| crystal | space group | functional | average Bader charge of In [e] | average Bader charge of Hf [e] | average Bader charge of F [e] |
|---|---|---|---|---|---|
| monoclinic HfIn3F7 | Cm, #8 | r²SCAN | 0.91 | 2.89 | -0.80 |